Simulation summary

DFT (r2SCAN) gives K2CuFe(CN)6 in C2/m an E_hull of 158 meV atom⁻¹, an E_coh per atom of 5.34 eV/atom and a mass density of 2.35 g cm⁻³.
r2SCAN+rVV10 predicts that orthorhombic CdGdFrSe3 in Cmcm, No. 63 has an E_hull of 0.0 meV atom⁻¹, a mass density of 6.28 g cm⁻³ and a ΔH_f (incl. SOC) of -1.575 eV/atom.
DFT (r2SCAN) gives triclinic WBa2N3 in P-1, No. 2 an E_hull of 1 meV atom⁻¹, an E_coh per atom of 5.47 eV/atom, a mass density of 7.02 g cm⁻³ and a ΔH_f (incl. SOC) of -1.056 eV/atom.
r2SCAN+U gives orthorhombic TaCrO4 in Cmmm, No. 65 an E_hull of 24 meV atom⁻¹, a mass density of 7.57 g cm⁻³ and a ΔH_f (incl. SOC) of -2.848 eV/atom.
DFT (r2SCAN) gives LiYbW2O8 in P2/c an E_hull of 0.0 meV atom⁻¹, an E_coh per atom of 6.17 eV/atom, a mass density of 7.83 g cm⁻³ and a ΔH_f (incl. SOC) of -2.652 eV/atom. Experiment gives it a density of 7.89 g/cm³ (single crystal, X-ray density).
r2SCAN+rVV10 predicts that monoclinic C8H6F8N4O8 in P21/c, No. 14 has an E_hull of 409 meV atom⁻¹, an E_coh per atom of 4.51 eV/atom and a mass density of 2.16 g cm⁻³.
r2SCAN+rVV10 predicts that RbKThBr6 in P-31c has an E_hull of 46 meV atom⁻¹, an E_coh per atom of 3.86 eV/atom, a mass density of 3.74 g cm⁻³ and a ΔH_f (incl. SOC) of -1.972 eV/atom.
DFT (r2SCAN) predicts that MgHg2F6 in P42/mnm has an E_hull of 53 meV atom⁻¹, an E_coh per atom of 3.18 eV/atom, a mass density of 6.85 g cm⁻³ and a ΔH_f (incl. SOC) of -2.287 eV/atom.
r2SCAN+U predicts that Cs2RbNpBr6 in P21/c has an E_hull of 10 meV atom⁻¹ and a mass density of 4.05 g cm⁻³.
r2SCAN+rVV10 gives cubic PdK2Br6 an E_hull of 0.0 meV atom⁻¹, an E_coh per atom of 2.79 eV/atom and a mass density of 4.18 g cm⁻³.
r2SCAN+U+rVV10 predicts that Ni(NH3)2Cl2 in C2/m has an E_hull of 0.0 meV atom⁻¹ and a mass density of 2.39 g cm⁻³.
r2SCAN+rVV10 predicts that monoclinic ZrBa2S4 in P21/m, No. 11 has an E_hull of 100 meV atom⁻¹, an E_coh per atom of 5.40 eV/atom and a mass density of 3.91 g cm⁻³.
DFT (r2SCAN) gives triclinic CrKH4 in P-1, No. 2 an E_hull of 9 meV atom⁻¹, an E_coh per atom of 2.46 eV/atom and a mass density of 2.03 g cm⁻³.
r2SCAN+rVV10 gives orthorhombic SrTeS3 in Pnma, No. 62 an E_hull of 41 meV atom⁻¹, an E_coh per atom of 3.73 eV/atom, a mass density of 3.92 g cm⁻³ and a ΔH_f (incl. SOC) of -0.987 eV/atom.
r2SCAN+rVV10 gives monoclinic TlLiRbCl3 in P21/m, No. 11 an E_hull of 46 meV atom⁻¹, an E_coh per atom of 3.29 eV/atom, a mass density of 3.58 g cm⁻³ and a ΔH_f (incl. SOC) of -1.802 eV/atom.
DFT (r2SCAN) predicts that triclinic Cs2Cr2UO15N2 in P-1, No. 2 has an E_hull of 0.0 meV atom⁻¹, an E_coh per atom of 4.73 eV/atom, a mass density of 3.82 g cm⁻³ and a ΔH_f (incl. SOC) of -1.729 eV/atom.